DFT results

At the DFT (r2SCAN) level, the Sr-Ir-Zn compound Sr₂IrZn₃ (space group No. 69) shows a Fermi-level DOS including spin-orbit effects of 0.59 per eV per atom.
At the DFT (r2SCAN) level, the Ba-Sr-Au compound BaSrAu (space group No. 61) shows a Fermi-level DOS including spin-orbit effects of 0.93 per eV per atom.
According to DFT (r2SCAN), the Nb-Ir-Al compound Nb₄Ir₅Al (space group No. 123) has a Fermi-level DOS including spin-orbit effects of 0.65 per eV per atom and a cohesive energy with SOC of 6.78 eV atom⁻¹.
According to r²SCAN+rVV10, lanthanum scandium antimonide (La₂ScSb₃) (space group No. 12) has a Fermi-level DOS including spin-orbit effects of 0.13 per eV per atom.